r²SCAN run on ErYO2Se (P3m1) (remark: 4f levels left out) finished: energy above hull = 2 meV/atom, density = 7.19 g/cm³
MACE-MPA-0 (machine-learned potential) run on HgMn4S4Te (Cm) (remark: without LO-TO splitting) finished: highest zone-center phonon = 259 cm⁻¹
r²SCAN run on Zn3Cu9Ca2 (C222) finished: formation energy = -0.10 eV per atom
r2SCAN+U run on VCoO4 (Cmcm) finished: energy above hull = 38 meV/atom, density = 4.52 g/cm³